Simulation summary

crystal	symmetry	method	result
orthorhombic Cs2LiLuBi2 intermetallic	Ibam	r2SCAN+rVV10	V_zz at the Cs nucleus -1.16 ×10²¹ V/m²; Cs quadrupolar asymmetry parameter η_Q 0.16; magnitude of C_Q(Cs) 0.096 MHz; highest Cs NQR frequency 0.021 MHz; V_zz at the Li nucleus 0.066 ×10²¹ V/m²; Li quadrupolar asymmetry parameter η_Q 0.74
hexagonal BaCu3 intermetallic	P6_3/mmc	r2SCAN	V_zz at the Ba nucleus -14.4 ×10²¹ V/m²; Ba quadrupolar asymmetry parameter η_Q 0.00; magnitude of C_Q(Ba) 82.3 MHz; highest Ba NQR frequency 41.2 MHz
hexagonal TmHBrCl	P6_3mc	r2SCAN+rVV10	V_zz at the H nucleus -0.57 ×10²¹ V/m²; H quadrupolar asymmetry parameter η_Q 0.00; magnitude of C_Q(H) 0.039 MHz; highest H NQR frequency 0.029 MHz; V_zz at the Br nucleus 5.53 ×10²¹ V/m²; Br quadrupolar asymmetry parameter η_Q 0.00
trigonal Zr4CAs2N	P-3m1	r2SCAN	V_zz at the N nucleus -0.25 ×10²¹ V/m²; N quadrupolar asymmetry parameter η_Q 0.00; magnitude of C_Q(N) 0.125 MHz; highest N NQR frequency 0.094 MHz
monoclinic Sr2Ag(AsO4)2	C2/m	r2SCAN	V_zz at the As nucleus 5.80 ×10²¹ V/m²; As quadrupolar asymmetry parameter η_Q 0.86; magnitude of C_Q(As) 43.6 MHz; highest As NQR frequency 24.3 MHz
orthorhombic Sc2Cu3 intermetallic	Cmce	r2SCAN	V_zz at the Sc nucleus -1.41 ×10²¹ V/m²; Sc quadrupolar asymmetry parameter η_Q 0.33; magnitude of C_Q(Sc) 7.48 MHz; highest Sc NQR frequency 1.59 MHz
cubic Sc4Bi3 intermetallic	I-43d	r2SCAN+rVV10	V_zz at the Sc nucleus 0.80 ×10²¹ V/m²; Sc quadrupolar asymmetry parameter η_Q 0.00; magnitude of C_Q(Sc) 4.24 MHz; highest Sc NQR frequency 0.909 MHz; V_zz at the Bi nucleus 7.14 ×10²¹ V/m²; Bi quadrupolar asymmetry parameter η_Q 0.00
orthorhombic RbGe2Br5	Cmcm	r2SCAN+rVV10	V_zz at the Rb nucleus 0.93 ×10²¹ V/m²; Rb quadrupolar asymmetry parameter η_Q 0.09; magnitude of C_Q(Rb) 3.02 MHz; highest Rb NQR frequency 1.51 MHz; V_zz at the Ge nucleus -2.86 ×10²¹ V/m²; Ge quadrupolar asymmetry parameter η_Q 0.63
rhombohedral iron scandium chloride (FeSc7Cl12)	R-3	r2SCAN	V_zz at the Fe nucleus 7.83 ×10²¹ V/m²; Fe quadrupolar asymmetry parameter η_Q 0.01
monoclinic NH4SbCl6	C2/c	r2SCAN+rVV10	V_zz at the N nucleus -0.062 ×10²¹ V/m²; N quadrupolar asymmetry parameter η_Q 0.84; magnitude of C_Q(N) 0.031 MHz; highest N NQR frequency 0.029 MHz; V_zz at the Sb nucleus -1.65 ×10²¹ V/m²; Sb quadrupolar asymmetry parameter η_Q 0.18
tetragonal strontium calcium iron oxide (SrCaFeO4)	I4mm	r2SCAN+U	V_zz at the Sr nucleus -3.51 ×10²¹ V/m²; Sr quadrupolar asymmetry parameter η_Q 0.00; magnitude of C_Q(Sr) 25.9 MHz; highest Sr NQR frequency 4.32 MHz; V_zz at the Ca nucleus -1.73 ×10²¹ V/m²; Ca quadrupolar asymmetry parameter η_Q 0.00
monoclinic Ca8PdGa2 intermetallic	C2/m	r2SCAN	V_zz at the Pd nucleus -3.33 ×10²¹ V/m²; Pd quadrupolar asymmetry parameter η_Q 0.04; magnitude of C_Q(Pd) 53.2 MHz; highest Pd NQR frequency 16.0 MHz; V_zz at the Ga nucleus -4.91 ×10²¹ V/m²; Ga quadrupolar asymmetry parameter η_Q 0.49
rhombohedral vanadium gold carbide (V2AuC)	R-3m	r2SCAN	V_zz at the V nucleus 2.01 ×10²¹ V/m²; V quadrupolar asymmetry parameter η_Q 0.00; magnitude of C_Q(V) 2.53 MHz; highest V NQR frequency 0.542 MHz
cubic Ni2Zn11 intermetallic	I-43m	r2SCAN	V_zz at the Ni nucleus -1.03 ×10²¹ V/m²; Ni quadrupolar asymmetry parameter η_Q 0.00; magnitude of C_Q(Ni) 4.02 MHz; highest Ni NQR frequency 2.01 MHz
BaScF5	Immm	r2SCAN	V_zz at the Ba nucleus 11.4 ×10²¹ V/m²; Ba quadrupolar asymmetry parameter η_Q 0.24; magnitude of C_Q(Ba) 65.3 MHz; highest Ba NQR frequency 33.0 MHz; V_zz at the Sc nucleus -4.24 ×10²¹ V/m²; Sc quadrupolar asymmetry parameter η_Q 0.80
monoclinic calcium rhodium antimonide (Ca2Rh2Sb)	C2/c	r2SCAN	V_zz at the Sb nucleus -6.72 ×10²¹ V/m²; Sb quadrupolar asymmetry parameter η_Q 0.55; magnitude of C_Q(Sb) 88.2 MHz; highest Sb NQR frequency 25.1 MHz